Crystal	Symmetry	Theory	Result
GaF3	R-3c	PBE	unit cell volume (hexagonal axes) 300.2 Å³; number of atoms in the cell 24; volume per atom 12.51 Å³
CuAu I	-	r2SCAN+SOC	unit cell volume (Z = 1) 28.88 Å³; volume per atom 14.44 Å³
TlBiTe	Pnma	PET-OMat-S (machine-learned potential)	unit cell volume 453.3 Å³; number of atoms in the cell 12
rock-salt ZrC	Fm-3m	PBE	unit cell volume (Z = 4) 105.4 Å³
Sb2SnSe5	P1	optB88-vdW	volume of the conventional unit cell (8 atoms) 274.3 Å³
Zr3SiSe	Cmcm	PBEsol	cell volume V (20 atoms) 402.9 Å³
CsC2O2	C2/m	r2SCAN	unit cell volume 376.9 Å³; number of formula units Z 4
CuAuSn	R-3m	HSE03	cell volume V (hexagonal axes, Z = 6) 349.0 Å³
rutile-type osmium(IV) oxide	-	r2SCAN	unit cell volume (Z = 2) 63.72 Å³; volume per atom 10.62 Å³
NbCuK2S4	Fddd	rev-vdW-DF2	cell volume V 1647 Å³; number of atoms in the cell 64
Ag3Au	P63/mmc	PET-MAD-S 1.6 (machine-learned potential)	conventional cell volume (Z = 2) 140.6 Å³
GeIrO3	P21/c	r2SCAN	unit cell volume (80 atoms) 826.4 Å³; volume per atom 10.33 Å³